| Formula | Space group | Case | Functional | Remark | Result | experiment |
|---|---|---|---|---|---|---|
| lutetium molybdenum nitride (LuMoN3) | No. 63 | - | HSE | - | calculated band gap E_g 1.51 eV | - |
| neodymium nickel phosphide (Nd2Ni7P4) | No. 31 | - | r²SCAN | - | Re(ε) at 633 nm -0.42; ε″(633 nm) 15 | - |
| CdNaSbS3 | No. 15 | neutral Cd vacancy | r²SCAN | - | vacancy-induced change in total magnetic moment 0.00 Bohr magnetons | - |
| gudmundite (FeSbS) | - | - | r²SCAN | - | high-frequency edge of the phonon DOS 443 1/cm; highest long-wavelength LO phonon frequency ω_LO 443 1/cm; phonon band center 248 1/cm; first-moment Debye temperature 476 K; maximum phonon gap 17 1/cm; zero-point vibrational energy (ZPVE) 46.2 meV per atom | - |
| scheelite WCaO4 | - | +3.38% [110]/[001] shear strain | HSE06+BSE | - | E_b (lowest direct exciton) 1.493 eV; energy of the lowest optically active exciton 4.650 eV; refractive index n at 589 nm with electron-hole interaction 2.018 | unstrained WCaO4 (tetragonal, I41/a): refractive index 1.92 (anisotropic) |
| Ca6Sn2Ge | P-62m | - | r²SCAN | - | E_above_hull 34 meV per atom; cohesive energy 3.26 eV per atom; ρ 3.30 g cm⁻³; SOC-corrected formation energy -0.719 eV per atom | - |
| Ca2PoI2 | No. 164 | - | HSE | - | calculated minimum direct energy gap 3.63 eV; calculated electronic band gap E_g with SOC included 2.30 eV; calculated direct band gap with SOC 2.91 eV | - |
| amorphous InGaZnO4 | - | substitutional W impurity at the In site, arithmetic mean over sites | HSE | this method failed its lab check; a learned potential made the glass | trap level E_t − E_v (+2/+3) 2.52 eV; trap depth E_c − E_t (+2/+3) 0.17 eV | - |
| Al3Te3I | No. 62 | - | r2SCAN+rVV10 | - | RMS atomic displacement (I, a axis, 298 K) 0.137 Å; rms displacement of I along the b axis at 298 K 0.162 Å; 298 K rms displacement ⟨u_c²⟩^(1/2) of iodine atoms 0.172 Å | - |
| strontium silver magnesium chloride (SrAg2MgCl6) | No. 146 | - | r2SCAN+rVV10 shifted to the HSE06 gap | - | direct optical absorption onset E_onset at 1 μm⁻¹ 5.10 eV; calculated E_onset − E_g 0.89 eV; direct optical absorption onset E_onset at 10 μm⁻¹ 5.81 eV; direct optical absorption coefficient α at λ = 589 nm 0.00 per μm; ideal PCE at 0.5 μm absorber thickness (direct transitions only) 0.0 % | - |
| sodium copper arsenide (Na3CuAs3) | No. 12 | - | r²SCAN | - | lightness (L*) 62; CIELAB a* 5; b* (CIELAB color) 0.00; chroma in the CIE L*a*b* colour space 5 | - |
| V12MnSn3 intermetallic | No. 47 | - | r²SCAN | - | calculated band gap E_g 0.00 eV | - |
| L12 AlCu3 | - | absolute temperature 600 K | r²SCAN | - | 100 × F_cubic/F_harmonic at classical thermal displacements 26; % of heat-carrying phonon scattering from 4ph processes 20; percentage of lattice thermal conductivity from wave-like tunnelling 6 | - |
| tetragonal MoSrO4 | - | (100) biaxial strain, ε = +4.5% | GGA-PBEsol | - | lowest Γ-point phonon frequency excluding acoustic modes (imaginary reported as negative) 84.66 1/cm; mean clamped-ion dielectric constant 3.616; orientationally averaged refractive index in the long-wavelength limit 1.902 | unstrained MoSrO4 (I41/a): refractive index 1.91 (at 589 nm) |
| NaLi2SbCl6 | R3 | - | r2SCAN shifted to the HSE06 gap | - | real part of the refractive index at 589 nm with the electric field perpendicular to c 1.98; n (E ∥ c, λ = 589 nm) 1.93 | - |
| Al5P4As | I-4 | at 1.5 GPa | GGA-PBEsol | - | calculated minimum direct band gap 1.786 eV | - |